hybrid DFT (HSE06) predicts that farringtonite-type Co2MgO8P2 has a computed bandgap of 4.9 eV.
DFT (r2SCAN) gives tetragonal Ba2Ge4SnZn3 [No. 115] a DOS(E_F) of 0.20 per eV per atom.